Simulation summary

Crystal; Space group; Theory; Result
BaNbS3; P63/mmc, no. 194; r²SCAN; "ħω_p (intraband, unscreened) 2.17 eV; lowest principal unscreened plasma frequency 1.20 eV; lowest-energy plasmon 1.27 eV; transparency window width above the plasmon energy 0.58 eV; solar energy absorption of an opaque layer 69 %; luminous transmittance of a 10 nm thick film 45 %"
YCu2In5; Immm, no. 71; r²SCAN; "ħω_p (intraband, unscreened) 4.91 eV; lowest principal unscreened plasma frequency 4.13 eV; lowest-energy plasmon 12.00 eV; plasmonic figure of merit −ε′/ε″ at 633 nm 0.41; solar energy absorption of an opaque layer 29 %; luminous transmittance of a 10 nm thick film 13 %"
Zr2PdBe2; P4/mbm, no. 127; r²SCAN; "ħω_p (intraband, unscreened) 3.37 eV; lowest principal unscreened plasma frequency 2.27 eV; lowest-energy plasmon 14.92 eV; plasmonic figure of merit −ε′/ε″ at 633 nm 0.10; solar energy absorption of an opaque layer 42 %; luminous transmittance of a 10 nm thick film 24 %"
Y2ScAs2; P4/mbm, no. 127; r²SCAN; "ħω_p (intraband, unscreened) 2.19 eV; lowest-energy plasmon 16.29 eV; solar energy absorption of an opaque layer 59 %; luminous transmittance of a 10 nm thick film 35 %; width of the energy range where the principal components of Re ε differ in sign 0.00 eV; ⟨ε_2^inter⟩ (800–2500 nm) 13"
ThRu3B2; P6/mmm, no. 191; r²SCAN; "ħω_p (intraband, unscreened) 4.44 eV; lowest principal unscreened plasma frequency 3.80 eV; lowest-energy plasmon 13.24 eV; solar energy absorption of an opaque layer 44 %; luminous transmittance of a 10 nm thick film 22 %; width of the energy range where the principal components of Re ε differ in sign 0.00 eV"
Sc2HfRh9; P4/mmm, no. 123; r²SCAN; "ħω_p (intraband, unscreened) 5.73 eV; lowest principal unscreened plasma frequency 5.62 eV; lowest-energy plasmon 9.89 eV; plasmonic figure of merit −ε′/ε″ at 633 nm 0.87; solar energy absorption of an opaque layer 31 %; luminous transmittance of a 10 nm thick film 24 %"
AgGa5Sn; P4/mmm, no. 123; r²SCAN; "ħω_p (intraband, unscreened) 8.67 eV; lowest principal unscreened plasma frequency 8.55 eV; lowest-energy plasmon 13.63 eV; plasmonic figure of merit −ε′/ε″ at 633 nm 1.6; solar energy absorption of an opaque layer 15 %; luminous transmittance of a 10 nm thick film 13 %"
CaMgAuIn; C2/m, no. 12; r²SCAN; "ħω_p (intraband, unscreened) 4.29 eV; lowest principal unscreened plasma frequency 3.84 eV; lowest-energy plasmon 10.48 eV; plasmonic figure of merit −ε′/ε″ at 633 nm 0.16; solar energy absorption of an opaque layer 36 %; luminous transmittance of a 10 nm thick film 22 %"
Y3Ag2Ga4; C2/m, no. 12; r²SCAN; "ħω_p (intraband, unscreened) 3.48 eV; lowest principal unscreened plasma frequency 3.02 eV; lowest-energy plasmon 13.27 eV; plasmonic figure of merit −ε′/ε″ at 633 nm 0.19; solar energy absorption of an opaque layer 44 %; luminous transmittance of a 10 nm thick film 29 %"
Ca2ZrPt3Ge4; P-4m2, no. 115; r²SCAN; "ħω_p (intraband, unscreened) 3.61 eV; lowest principal unscreened plasma frequency 1.84 eV; lowest-energy plasmon 15.06 eV; solar energy absorption of an opaque layer 44 %; luminous transmittance of a 10 nm thick film 26 %; width of the energy range where the principal components of Re ε differ in sign 0.00 eV"
Pd2CuAu; R3m, no. 160; r²SCAN; "ħω_p (intraband, unscreened) 6.06 eV; lowest principal unscreened plasma frequency 5.35 eV; plasmonic figure of merit −ε′/ε″ at 633 nm 0.57; solar energy absorption of an opaque layer 32 %; luminous transmittance of a 10 nm thick film 25 %; width of the energy range where the principal components of Re ε differ in sign 0.00 eV"
Ni5ZnB2; Immm, no. 71; r²SCAN; "ħω_p (intraband, unscreened) 4.19 eV; lowest principal unscreened plasma frequency 3.29 eV; lowest-energy plasmon 9.42 eV; plasmonic figure of merit −ε′/ε″ at 633 nm 0.35; solar energy absorption of an opaque layer 38 %; luminous transmittance of a 10 nm thick film 29 %"